Computed values

1. Cd2GeS4 (space group I-42m): r2SCAN+rVV10 cell volume (14 atoms) 346.8 Å³
2. Rb2Pt4AgTl3 (space group P-4m2): r²SCAN cell volume 251.5 Å³, number of atoms in the cell 10
3. BaSrZnF6 (space group I4mm): r²SCAN cell volume (18 atoms) 259.0 Å³
4. 1T-hafnium disulphide: LDA cell volume (Z = 1) 61.83 Å³
5. copper (Cu) (space group R-3m): PBEsol cell volume (hexagonal axes, 9 atoms) 102.2 Å³, volume per atom 11.35 Å³
6. ZnBi2S4 (space group P-3m1): PET-OMat-S+D3(BJ) (machine-learned potential) cell volume 360.9 Å³, number of atoms in the cell 14
7. In2Ga2AsSb3 (space group P4mm): mBEEF cell volume 196.7 Å³, number of formula units Z 1
8. SrRuAs (space group P4/nmm): optB88-vdW cell volume (Z = 2) 151.5 Å³